First-principles data

When trigonal B18N3Sc14Sn4 [P-3m1, No. 164] is calculated with DFT-PBEsol, the conventional cell volume is 469.2 Å³ and the number of atoms in the cell is 39.